At the r2SCAN+rVV10 level, MgBe2N2 (P-3m1) shows a cell volume (Z = 1) of 37.70 Å³.

At the r2SCAN level, monoclinic In$_{6}$Al$_{2}$Sb$_{5}$As$_{3}$ (Cm, no. 8) shows a cell volume (32 atoms) of 992.8 Å³ and a volume per atom of 31.02 Å³.

At the r2SCAN level, tetragonal Rb$_{2}$HfClBr$_{5}$ (I4mm, no. 107) (remark: doubtful: two programs disagree under PBEsol) shows a cell volume (Z = 2) of 603.7 Å³ and a volume per atom of 33.54 Å³.

At the r2SCAN+D3(BJ) level, trigonal Pt$_{3}$TeS$_{2}$Se$_{3}$ (P3m1, no. 156) shows a cell volume of 188.1 Å³, a number of atoms in the cell of 9 and a volume per atom of 20.90 Å³.

At the r2SCAN level, Hf5O2N5 (C2/m) shows a cell volume of 278.6 Å³ and a number of formula units Z of 2.

According to PBE0, Na4SnO4 (P-1) has a cell volume (18 atoms) of 269.5 Å³.

According to r2SCAN, monoclinic strontium tin telluride SrSn$_{2}$Te$_{3}$ (C2/m, no. 12) has a cell volume of 413.3 Å³ and a number of formula units Z of 2.

At the PBEsol level, orthorhombic Cu$_{2}$HgGeTe$_{4}$ (Pmn2$_{1}$, no. 31) shows a cell volume (16 atoms) of 449.8 Å³.